Computed values

Within DFT-r2SCAN, a (11-20)-oriented Pd3B surface (P6322) (remark: on (11−20), next to Pd) is found to have a r2SCAN CO2(g) dissociative chemisorption barrier of 1.83 eV, an E_a(CO2* dissociation, r2SCAN) of 2.05 eV, an energy of the CO2 dissociation transition state with the r2SCAN functional of 1.83 eV and a r2SCAN energy of CO2 fragments coadsorbed on neighboring sites of 0.74 eV.
a (11-21)-oriented InCuY surface (P-62m) was studied in DFT-r2SCAN (remark: on the YCu side of (11−21), with the saddle 1.56 eV below the gas), where its r2SCAN CO2(g) dissociative chemisorption barrier equals 0.00 eV.
a (001)-oriented Cu3Bi2YO4Cl surface (P4mm) was studied in DFT-r2SCAN (remark: on the second side of (001), next to Cu), where its r2SCAN CO2(g) dissociative chemisorption barrier equals 1.48 eV, its energy of the CO2 dissociation transition state with the r2SCAN functional equals 1.48 eV and its r2SCAN energy of CO2 fragments coadsorbed on neighboring sites equals 1.21 eV.